DFT results

r²SCAN run on LiEuBO3 (C2/m) finished: energy above hull = 39 meV/atom, cohesive energy = 5.85 eV/atom, states at Fermi level = 0.03 per eV per atom, unenhanced Sommerfeld coefficient = 0.42 mJ/(mol K²), density = 5.54 g/cm³
r²SCAN run on Y5Mg4Zr (P4/mmm, tetragonal) finished: energy above hull = 40 meV/atom, cohesive energy = 3.36 eV/atom, states at Fermi level = 0.79 per eV per atom, unenhanced Sommerfeld coefficient = 18.6 mJ/(mol K²), density = 3.77 g/cm³
r²SCAN run on Mn2Sb3Te (Pm, monoclinic) finished: energy above hull = 105 meV/atom, cohesive energy = 2.90 eV/atom, states at Fermi level = 0.39 per eV per atom, unenhanced Sommerfeld coefficient = 5.52 mJ/(mol K²), density = 6.56 g/cm³, formation energy with spin-orbit coupling = -0.175 eV/atom
r²SCAN run on SrAu3Si (P4/nmm, tetragonal) finished: energy above hull = 0.0 meV/atom, cohesive energy = 3.95 eV/atom, states at Fermi level = 0.42 per eV per atom, unenhanced Sommerfeld coefficient = 4.95 mJ/(mol K²), density = 10.95 g/cm³, formation energy with spin-orbit coupling = -0.615 eV/atom
r²SCAN run on Ti2ZnIn (P4/mmm, tetragonal) finished: energy above hull = 0.0 meV/atom, cohesive energy = 3.59 eV/atom, states at Fermi level = 0.26 per eV per atom, unenhanced Sommerfeld coefficient = 2.40 mJ/(mol K²), density = 6.60 g/cm³
r²SCAN run on Mn2CrSe4 (P1, triclinic) finished: energy above hull = 136 meV/atom, cohesive energy = 3.59 eV/atom, states at Fermi level = 0.10 per eV per atom, unenhanced Sommerfeld coefficient = 1.68 mJ/(mol K²), density = 4.84 g/cm³
r²SCAN run on BaPdIn3 (I4mm, tetragonal) finished: energy above hull = 8 meV/atom, cohesive energy = 3.29 eV/atom, states at Fermi level = 0.49 per eV per atom, unenhanced Sommerfeld coefficient = 5.75 mJ/(mol K²), density = 7.19 g/cm³
r²SCAN run on ZrNb3Ga2C2 (P3m1) finished: energy above hull = 26 meV/atom, cohesive energy = 6.40 eV/atom, states at Fermi level = 0.38 per eV per atom, unenhanced Sommerfeld coefficient = 7.12 mJ/(mol K²), density = 7.38 g/cm³
r²SCAN run on NdNiSb2 (P4/nmm, tetragonal) (remark: 4f levels left out) finished: energy above hull = 44 meV/atom, states at Fermi level = 0.57 per eV per atom, unenhanced Sommerfeld coefficient = 5.36 mJ/(mol K²), density = 7.86 g/cm³, formation energy with spin-orbit coupling = -0.804 eV/atom
r²SCAN run on Ni14CuGa (Amm2, orthorhombic) finished: energy above hull = 39 meV/atom, cohesive energy = 4.52 eV/atom, states at Fermi level = 1.07 per eV per atom, unenhanced Sommerfeld coefficient = 40.2 mJ/(mol K²), density = 9.24 g/cm³
r2SCAN+rVV10 run on CsTlInH (Imm2) finished: energy above hull = 65 meV/atom, cohesive energy = 2.19 eV/atom, states at Fermi level = 0.27 per eV per atom, unenhanced Sommerfeld coefficient = 2.56 mJ/(mol K²), density = 6.67 g/cm³, formation energy with spin-orbit coupling = -0.169 eV/atom
r2SCAN+rVV10 run on Ba2Ag3BiSb4 (P-4m2, tetragonal) finished: energy above hull = 94 meV/atom, cohesive energy = 3.25 eV/atom, states at Fermi level = 0.19 per eV per atom, unenhanced Sommerfeld coefficient = 4.6 mJ/(mol K²), density = 7.32 g/cm³, formation energy with spin-orbit coupling = -0.473 eV/atom